Simulation summary

Compound & Symmetry & Theory & Result \\
\hline
Cu3TlBr8 & Pm & r²SCAN+U+rVV10 & mean Bader charge (Tl) 1.10 e; mean Bader charge (Cu) 0.72 e; mean Bader charge (Br) -0.41 e \\
In5PdMg2 & Cmcm & r²SCAN & mean Bader charge (Mg) 1.51 e; mean Bader charge (Pd) -1.70 e; mean Bader charge (In) -0.26 e \\
CeMnON & Pmc21 & r²SCAN & mean Bader charge (Ce) 1.85 e; mean Bader charge (Mn) 1.23 e; mean Bader charge (O) -1.37 e; mean Bader charge (N) -1.71 e \\
Sc4AsS3 & Cmmm & r²SCAN & mean Bader charge (Sc) 1.65 e; mean Bader charge (As) -1.80 e; mean Bader charge (S) -1.59 e \\
Pd4Zr3P4 & Immm & r²SCAN & mean Bader charge (Zr) 1.71 e; mean Bader charge (Pd) -0.34 e; mean Bader charge (P) -0.94 e \\
A-type Eu2O3 & P-3m1 & r²SCAN & mean Bader charge (Eu) 2.02 e; mean Bader charge (O) -1.35 e \\
ZnCu2Ti & F-43m & r²SCAN & mean Bader charge (Ti) 1.34 e; mean Bader charge (Cu) -0.49 e; mean Bader charge (Zn) -0.35 e \\
Sn4Mn6ScGe2 & P6/mmm & r²SCAN & mean Bader charge (Sc) 1.53 e; mean Bader charge (Mn) 0.28 e; mean Bader charge (Sn) -0.33 e; mean Bader charge (Ge) -0.94 e \\
Mg4CaS5 & C2/m & r²SCAN & mean Bader charge (Ca) 1.49 e; mean Bader charge (Mg) 1.71 e; mean Bader charge (S) -1.67 e \\
LaFeGa2 & Cmmm & r²SCAN & mean Bader charge (La) 1.47 e; mean Bader charge (Fe) -0.20 e; mean Bader charge (Ga) -0.64 e \\
CuSm2RbSe4 & Cmcm & r²SCAN+rVV10 & mean Bader charge (Rb) 0.80 e; mean Bader charge (Sm) 1.86 e; mean Bader charge (Cu) 0.34 e; mean Bader charge (Se) -1.21 e \\
Mg8Sc & I4/mmm & r²SCAN & mean Bader charge (Sc) 0.82 e; mean Bader charge (Mg) -0.10 e \\